With DFT (PBEsol), we obtain for RuIn$_3$ (P4$_2$/mnm, no. 136) (+0.8% uniaxial strain along [110]) a lowest optical-branch frequency at the BZ center (negative for an imaginary mode) of 48.46 cm^-1.
Calculations on a dilute O-on-C substitution in DyFeC$_2$ (Amm2, no. 38) with DFT (r2SCAN) (remark: 4f moments left out) yield a dissolution enthalpy under solute-saturated conditions of 3.39 eV, a volume change of 2.2 Å³ per solute atom and an impurity magnetic moment of 0.1 Bohr magnetons.
With DFT-LDA, we obtain for NbGaF$_3$ (Pm-3m, no. 221) a mean density of states in a window of roughly ±0.2 eV centred on E$_F$ of 1.219 states/eV per atom.
With hybrid DFT (HSE06), we obtain for a F–B defect pair (F$_{\mathrm{O}}$–B$_{\mathrm{Be}}$) in α-beryllium oxide (remark: B_Be–F_O(-3) can rearrange into a lower defect; B_Be–F_O can rearrange into a lower defect) a total spin moment for q = -3 of 1 Bohr magnetons.